Computed values

r2SCAN run on Al2Pt3PdLa2 [P3m1, trigonal] finished: plasma frequency = 4.40 eV, root-mean-square Fermi velocity = 5.71 ×10⁵ m/s, ρ·λ = 15.8 ×10⁻¹⁶ Ω m², minimum plasma frequency = 3.73 eV, maximum plasma energy ħω_p = 4.69 eV, resistivity–mean free path product along the best axis = 14.2 ×10⁻¹⁶ Ω m²
r2SCAN+U run on TaTi2Ba3O9 [P-3m1, trigonal] finished: plasma frequency = 1.68 eV, root-mean-square Fermi velocity = 3.26 ×10⁵ m/s, ρ·λ = 59.4 ×10⁻¹⁶ Ω m², minimum plasma frequency = 1.47 eV, maximum plasma energy ħω_p = 1.77 eV, resistivity–mean free path product along the best axis = 54.5 ×10⁻¹⁶ Ω m²
r2SCAN run on CrLa2C2 [C2/m, monoclinic] finished: plasma frequency = 1.94 eV, root-mean-square Fermi velocity = 2.78 ×10⁵ m/s, ρ·λ = 38.5 ×10⁻¹⁶ Ω m², minimum plasma frequency = 1.04 eV, maximum plasma energy ħω_p = 2.65 eV, resistivity–mean free path product along the best axis = 22.6 ×10⁻¹⁶ Ω m²
r2SCAN run on Ag4Au3Sn2 [C2/m] finished: plasma frequency = 6.58 eV, root-mean-square Fermi velocity = 10.0 ×10⁵ m/s, ρ·λ = 12.0 ×10⁻¹⁶ Ω m², minimum plasma frequency = 5.85 eV, maximum plasma energy ħω_p = 7.20 eV, resistivity–mean free path product along the best axis = 10.4 ×10⁻¹⁶ Ω m²
r2SCAN run on AuCoLa2 [R-3m, rhombohedral] finished: plasma frequency = 3.24 eV, root-mean-square Fermi velocity = 4.93 ×10⁵ m/s, ρ·λ = 25.0 ×10⁻¹⁶ Ω m², minimum plasma frequency = 3.03 eV, maximum plasma energy ħω_p = 3.61 eV, resistivity–mean free path product along the best axis = 19.5 ×10⁻¹⁶ Ω m²
r2SCAN run on MnGeO [Cm, monoclinic] finished: plasma frequency = 4.34 eV, root-mean-square Fermi velocity = 6.61 ×10⁵ m/s, ρ·λ = 19.3 ×10⁻¹⁶ Ω m², minimum plasma frequency = 0.89 eV, maximum plasma energy ħω_p = 5.60 eV, resistivity–mean free path product along the best axis = 13.0 ×10⁻¹⁶ Ω m²
r2SCAN run on Sn12MgCa3 [P4/mmm, tetragonal] finished: plasma frequency = 4.73 eV, root-mean-square Fermi velocity = 8.38 ×10⁵ m/s, ρ·λ = 20.6 ×10⁻¹⁶ Ω m², minimum plasma frequency = 4.70 eV, maximum plasma energy ħω_p = 4.79 eV, resistivity–mean free path product along the best axis = 20.3 ×10⁻¹⁶ Ω m²
r2SCAN+rVV10 run on AgLa2Te4 [P2_1/m, monoclinic] finished: plasma frequency = 3.10 eV, root-mean-square Fermi velocity = 10.4 ×10⁵ m/s, ρ·λ = 57.2 ×10⁻¹⁶ Ω m², minimum plasma frequency = 0.68 eV, maximum plasma energy ħω_p = 5.27 eV, resistivity–mean free path product along the best axis = 21.2 ×10⁻¹⁶ Ω m²
r2SCAN run on AlGa2AuSr [Imm2, orthorhombic] finished: plasma frequency = 5.66 eV, root-mean-square Fermi velocity = 9.06 ×10⁵ m/s, ρ·λ = 14.0 ×10⁻¹⁶ Ω m², minimum plasma frequency = 5.32 eV, maximum plasma energy ħω_p = 5.88 eV, resistivity–mean free path product along the best axis = 12.7 ×10⁻¹⁶ Ω m²
r2SCAN run on In15Mg4La [P4/mmm, tetragonal] finished: plasma frequency = 5.86 eV, root-mean-square Fermi velocity = 8.63 ×10⁵ m/s, ρ·λ = 13.2 ×10⁻¹⁶ Ω m², minimum plasma frequency = 4.80 eV, maximum plasma energy ħω_p = 6.32 eV, resistivity–mean free path product along the best axis = 11.6 ×10⁻¹⁶ Ω m²
r2SCAN run on Zn3NiSr2Ge4 [P-4m2, tetragonal] finished: plasma frequency = 4.75 eV, root-mean-square Fermi velocity = 6.58 ×10⁵ m/s, ρ·λ = 15.7 ×10⁻¹⁶ Ω m², minimum plasma frequency = 3.00 eV, maximum plasma energy ħω_p = 5.41 eV, resistivity–mean free path product along the best axis = 12.2 ×10⁻¹⁶ Ω m²
r2SCAN run on Sn2Pt2Mg [Pmmn, orthorhombic] finished: plasma frequency = 5.30 eV, root-mean-square Fermi velocity = 8.66 ×10⁵ m/s, ρ·λ = 15.7 ×10⁻¹⁶ Ω m², minimum plasma frequency = 3.46 eV, maximum plasma energy ħω_p = 6.18 eV, resistivity–mean free path product along the best axis = 11.9 ×10⁻¹⁶ Ω m²
r2SCAN run on LaRhPdSn2 [P4/nmm] finished: plasma frequency = 4.02 eV, root-mean-square Fermi velocity = 5.28 ×10⁵ m/s, ρ·λ = 16.8 ×10⁻¹⁶ Ω m², minimum plasma frequency = 2.99 eV, maximum plasma energy ħω_p = 4.45 eV, resistivity–mean free path product along the best axis = 13.6 ×10⁻¹⁶ Ω m²
r2SCAN run on Ca4SiSb [P4/mmm, tetragonal] finished: plasma frequency = 2.48 eV, root-mean-square Fermi velocity = 4.09 ×10⁵ m/s, ρ·λ = 33.6 ×10⁻¹⁶ Ω m², minimum plasma frequency = 2.46 eV, maximum plasma energy ħω_p = 2.52 eV, resistivity–mean free path product along the best axis = 32.6 ×10⁻¹⁶ Ω m²
r2SCAN run on Hf4ScP5 [R-3m, rhombohedral] finished: plasma frequency = 4.95 eV, root-mean-square Fermi velocity = 6.68 ×10⁵ m/s, ρ·λ = 14.5 ×10⁻¹⁶ Ω m², minimum plasma frequency = 4.07 eV, maximum plasma energy ħω_p = 5.33 eV, resistivity–mean free path product along the best axis = 12.6 ×10⁻¹⁶ Ω m²
r2SCAN run on Cu4Zr3Ge4 [Immm, orthorhombic] finished: plasma frequency = 3.41 eV, root-mean-square Fermi velocity = 4.01 ×10⁵ m/s, ρ·λ = 18.7 ×10⁻¹⁶ Ω m², minimum plasma frequency = 3.08 eV, maximum plasma energy ħω_p = 3.85 eV, resistivity–mean free path product along the best axis = 14.6 ×10⁻¹⁶ Ω m²
r2SCAN run on LaPdSn2 [Cmcm] finished: plasma frequency = 4.09 eV, root-mean-square Fermi velocity = 6.21 ×10⁵ m/s, ρ·λ = 19.4 ×10⁻¹⁶ Ω m², minimum plasma frequency = 3.02 eV, maximum plasma energy ħω_p = 4.57 eV, resistivity–mean free path product along the best axis = 15.6 ×10⁻¹⁶ Ω m²
r2SCAN run on TlHg3Ba4 [I4/mmm, tetragonal] finished: plasma frequency = 3.85 eV, root-mean-square Fermi velocity = 5.72 ×10⁵ m/s, ρ·λ = 20.1 ×10⁻¹⁶ Ω m², minimum plasma frequency = 3.84 eV, maximum plasma energy ħω_p = 3.88 eV, resistivity–mean free path product along the best axis = 19.9 ×10⁻¹⁶ Ω m²
r2SCAN+rVV10 run on La8Si3Te4S [R-3m, rhombohedral] finished: plasma frequency = 2.93 eV, root-mean-square Fermi velocity = 5.78 ×10⁵ m/s, ρ·λ = 33.4 ×10⁻¹⁶ Ω m², minimum plasma frequency = 2.73 eV, maximum plasma energy ħω_p = 3.03 eV, resistivity–mean free path product along the best axis = 31.9 ×10⁻¹⁶ Ω m²
r2SCAN run on Zn17ScCa [R3m, rhombohedral] finished: plasma frequency = 4.01 eV, root-mean-square Fermi velocity = 6.25 ×10⁵ m/s, ρ·λ = 20.4 ×10⁻¹⁶ Ω m², minimum plasma frequency = 3.70 eV, maximum plasma energy ħω_p = 4.15 eV, resistivity–mean free path product along the best axis = 19.1 ×10⁻¹⁶ Ω m²
r2SCAN run on Ga4Sc2Sr [Immm, orthorhombic] finished: plasma frequency = 2.94 eV, root-mean-square Fermi velocity = 3.69 ×10⁵ m/s, ρ·λ = 22.4 ×10⁻¹⁶ Ω m², minimum plasma frequency = 1.96 eV, maximum plasma energy ħω_p = 3.68 eV, resistivity–mean free path product along the best axis = 14.5 ×10⁻¹⁶ Ω m²
r2SCAN run on ZnAu3Cu6 [P2_1/m, monoclinic] finished: plasma frequency = 6.84 eV, root-mean-square Fermi velocity = 9.32 ×10⁵ m/s, ρ·λ = 10.2 ×10⁻¹⁶ Ω m², minimum plasma frequency = 6.43 eV, maximum plasma energy ħω_p = 7.37 eV, resistivity–mean free path product along the best axis = 8.95 ×10⁻¹⁶ Ω m²
r2SCAN+rVV10 run on Hf2UNa2Te6 [C2/m, monoclinic] finished: plasma frequency = 2.02 eV, root-mean-square Fermi velocity = 3.67 ×10⁵ m/s, ρ·λ = 46.7 ×10⁻¹⁶ Ω m², minimum plasma frequency = 0.84 eV, maximum plasma energy ħω_p = 2.41 eV, resistivity–mean free path product along the best axis = 33.5 ×10⁻¹⁶ Ω m²
r2SCAN run on Zr3Au4Al2 [C2/m] finished: plasma frequency = 4.27 eV, root-mean-square Fermi velocity = 5.50 ×10⁵ m/s, ρ·λ = 15.5 ×10⁻¹⁶ Ω m², minimum plasma frequency = 3.07 eV, maximum plasma energy ħω_p = 5.96 eV, resistivity–mean free path product along the best axis = 8.36 ×10⁻¹⁶ Ω m²
r2SCAN run on Pd4TiSr2Sb3 [P-4m2, tetragonal] finished: plasma frequency = 2.67 eV, root-mean-square Fermi velocity = 3.54 ×10⁵ m/s, ρ·λ = 26.4 ×10⁻¹⁶ Ω m², minimum plasma frequency = 1.84 eV, maximum plasma energy ħω_p = 3.00 eV, resistivity–mean free path product along the best axis = 21.6 ×10⁻¹⁶ Ω m²
r2SCAN run on InNi2La2 [Pbam, orthorhombic] finished: plasma frequency = 2.77 eV, root-mean-square Fermi velocity = 3.31 ×10⁵ m/s, ρ·λ = 22.5 ×10⁻¹⁶ Ω m², minimum plasma frequency = 2.11 eV, maximum plasma energy ħω_p = 3.54 eV, resistivity–mean free path product along the best axis = 14.9 ×10⁻¹⁶ Ω m²
r2SCAN run on SrIrCu [Imma] finished: plasma frequency = 3.86 eV, root-mean-square Fermi velocity = 4.39 ×10⁵ m/s, ρ·λ = 16.0 ×10⁻¹⁶ Ω m², minimum plasma frequency = 2.84 eV, maximum plasma energy ħω_p = 5.24 eV, resistivity–mean free path product along the best axis = 9.45 ×10⁻¹⁶ Ω m²
r2SCAN run on Ga6Fe6Ti [Immm, orthorhombic] finished: plasma frequency = 2.82 eV, root-mean-square Fermi velocity = 3.18 ×10⁵ m/s, ρ·λ = 22.1 ×10⁻¹⁶ Ω m², minimum plasma frequency = 2.44 eV, maximum plasma energy ħω_p = 3.07 eV, resistivity–mean free path product along the best axis = 19.1 ×10⁻¹⁶ Ω m²
r2SCAN run on Sc3Fe2Co7 [R-3m] finished: plasma frequency = 3.21 eV, root-mean-square Fermi velocity = 3.02 ×10⁵ m/s, ρ·λ = 17.3 ×10⁻¹⁶ Ω m², minimum plasma frequency = 3.14 eV, maximum plasma energy ħω_p = 3.24 eV, resistivity–mean free path product along the best axis = 17.2 ×10⁻¹⁶ Ω m²
r2SCAN run on CaMg2Pd2Sn2 [R-3m] finished: plasma frequency = 4.65 eV, root-mean-square Fermi velocity = 6.20 ×10⁵ m/s, ρ·λ = 15.3 ×10⁻¹⁶ Ω m², minimum plasma frequency = 2.58 eV, maximum plasma energy ħω_p = 5.40 eV, resistivity–mean free path product along the best axis = 11.6 ×10⁻¹⁶ Ω m²
r2SCAN run on La3RuAl [P-1] finished: plasma frequency = 2.06 eV, root-mean-square Fermi velocity = 2.90 ×10⁵ m/s, ρ·λ = 37.0 ×10⁻¹⁶ Ω m², minimum plasma frequency = 1.74 eV, maximum plasma energy ħω_p = 2.38 eV, resistivity–mean free path product along the best axis = 28.6 ×10⁻¹⁶ Ω m²
r2SCAN run on In5MnHf [P4/mmm, tetragonal] finished: plasma frequency = 3.25 eV, root-mean-square Fermi velocity = 5.02 ×10⁵ m/s, ρ·λ = 25.4 ×10⁻¹⁶ Ω m², minimum plasma frequency = 3.13 eV, maximum plasma energy ħω_p = 3.49 eV, resistivity–mean free path product along the best axis = 23.0 ×10⁻¹⁶ Ω m²